Calculated properties

Cs₂Sc₂Bi₂S in I4/mmm by r²SCAN+rVV10 => mean atomic volume 34.5 Å³ per atom